First-principles data

Q: What does r2SCAN+rVV10 shifted to the HSE06 gap give for CsAu$_{2}$PS$_{4}$ (No. 23)?
A: The E$_{onset}$ (direct absorption, α = 1/μm) is 3.09 eV, the calculated absorption onset energy minus bandgap is 0.44 eV, the E$_{onset}$ (direct absorption, α = 10/μm) is 3.83 eV, the direct-transition absorption coefficient α(589 nm) is 0.00 per μm and the ideal solar cell efficiency η (thickness L = 0.5 μm, direct absorption) is 4.7 %.

Task: estimate the HSE06 with spin–orbit coupling result for electrons in the conduction band of strontium zirconium selenide (No. 62).
Answer: highest power factor normalised by the relaxation time at 300 K 4.0 ×10¹⁰ W/(m K² s), highest power factor normalised by the relaxation time at 600 K 11 ×10¹⁰ W/(m K² s) and highest power factor normalised by the relaxation time at 900 K 18 ×10¹⁰ W/(m K² s)

Q: What does DFT-r2SCAN give for Ba3YbNb2O9 (P-3m1)?
A: The magnitude of the Yb spin magnetic moment with spin-orbit coupling is 0.31 Bohr magnetons and the total spin moment M$_{spin}$ with spin–orbit coupling (SOC) is 0.07 μB per formula unit.

Task: estimate the MS1 result for Sc$_{5}$SiSe$_{3}$S (No. 8) (remark: doubtful: it includes the strain energy of another functional's geometry).
Answer: enthalpy of formation -1.55 eV per atom

Q: What does DFT (LDA) give for TiTaGaC (No. 164)?
A: The atomic volume is 13.4 Å³ per atom.

Q: What does DFT-r2SCAN give for a GaAl$_{3}$O$_{6}$(10$\bar{1}$1) slab (No. 148) (terminated by GaO over O)?
A: The outward relaxation of surface Ga atoms relative to the slab center is -0.25 Å and the outward relaxation of surface O atoms relative to the slab center is -0.02 Å.

Q: What does DFT-PBEsol give for a zinc silicate(1 0 1) slab (No. 121) (film thickness 8.1 Å)?
A: The surface electron affinity is 4.33 eV.

Q: What does DFT-r2SCAN give for Pd13P2 (P-1)?
A: The worst-axis ρ$_{0λ}$ is 24.1 ×10⁻¹⁶ Ω m².

Task: estimate the DFT-r2SCAN result for a ZrZn$_{2}$Ge(1 1 1) slab (No. 123).
Answer: work function 4.39 eV

Q: What does PET-OMat-S (machine-learned potential) give for SrEu$_{4}$Ag$_{5}$ (No. 123)?
A: The enthalpy of formation is -0.32 eV per atom.

Task: estimate the DFT-r2SCAN result for Nb6ZnSn (Cmmm).
Answer: single-crystal elastic constant C11 225 GPa, single-crystal elastic constant C12 144 GPa, single-crystal elastic constant C13 140 GPa, single-crystal elastic constant C22 230 GPa, single-crystal elastic constant C23 130 GPa and single-crystal elastic constant C33 231 GPa

Q: What does DFT-PBEsol give for Mo$_{6}$Mn$_{4}$CoPd (No. 139)?
A: The electronic DOS in a window of about ±0.4 eV centered on the Fermi energy is 0.976 states/eV per atom, the shear modulus (VRH average) is 101.8 GPa, the polycrystalline Young's modulus (Hill) is 271.1 GPa, the c$_{11}$ is 371.4 GPa, the c$_{12}$ is 235.2 GPa and the c$_{13}$ is 202.0 GPa.

Task: estimate the r2SCAN+U result for NaGaUCl6 (P-31c).
Answer: energy above the convex hull 121 meV/atom and ρ 3.31 g/cm3

Task: estimate the DFT-r2SCAN result for the interface between AuGa$_{2}$ and CdZnTe$_{2}$ (001).
Answer: energy per unit interface area 0.56 J/m^2

Task: estimate the r2SCAN+rVV10 result for TiMo$_{3}$Se$_{2}$Te$_{6}$ (No. 156).
Answer: enthalpy of formation -0.51 eV per atom

Task: estimate the r2SCAN+rVV10 and r2SCAN result for MgCdTeSe (No. 9).
Answer: single-crystal elastic constant C11 69.2 GPa, single-crystal elastic constant C12 27.9 GPa, single-crystal elastic constant C13 40.5 GPa, single-crystal elastic constant C22 69.0 GPa, single-crystal elastic constant C23 40.5 GPa and single-crystal elastic constant C33 57.4 GPa

Q: What does DFT-r2SCAN give for LaNiPtZn (No. 160)?
A: The Ni quadrupolar coupling constant C$_{Q}$ (absolute value) is 13.7 MHz, the maximum nickel nuclear quadrupole resonance (NQR) frequency is 6.87 MHz, the zinc electric field gradient (V$_{zz}$) is 8.62 ×10²¹ V/m², the quadrupole asymmetry parameter for zinc is 0.00, the Zn quadrupolar coupling constant C$_{Q}$ (absolute value) is 25.4 MHz and the maximum zinc nuclear quadrupole resonance (NQR) frequency is 7.63 MHz.

Task: estimate the DFT-r2SCAN result for Rh$_{2}$SnGe (No. 59).
Answer: 4s orbital population per Ge atom (occupied states) 1.4, centroid of the occupied Ge 4s PDOS (E$_{F}$ = 0) -9.44 eV, 4p orbital population per Ge atom (occupied states) 2.5 and centroid of the occupied Ge 4p PDOS (E$_{F}$ = 0) -4.17 eV

Q: What does DFT-PBEsol give for an AlB2-type chromium diboride(11$\bar{2}$0) slab (No. 191) (film thickness 7.4 Å)?
A: The specific surface energy is 2.82 J/m^2.

Q: What does r2SCAN+rVV10 with HSE06 band edges give for interstitial N in zinc-blende InP (F-43m)?
A: The number of unpaired electrons per defect of charge 0 is 1 and the number of unpaired electrons per defect of charge -1 is 0.00.

Task: estimate the DFT-r2SCAN result for Sc$_{2}$RhGa (No. 225).
Answer: atomic volume 17.7 Å³ per atom

Q: What does DFT-PBEsol give for iridium-site tantalum (Ta$_\text{Ir}$) in A15 Nb$_{3}$Ir (1 of 8 replaced)?
A: The electronic DOS in a window of about ±0.4 eV centered on the Fermi energy is 0.768 states/eV per atom.

Q: What does DFT-PBEsol give for Cs$_{2}$H$_{2}$SSe (No. 2)?
A: The atomic volume is 30.7 Å³ per atom.

Q: What does DFT-r2SCAN give for Y4AgZn3 (P4/mmm)?
A: The L* is 74, the CIELAB a* (+ red, − green) is 1, the CIE 1976 b* coordinate is 3 and the chroma C* is 3.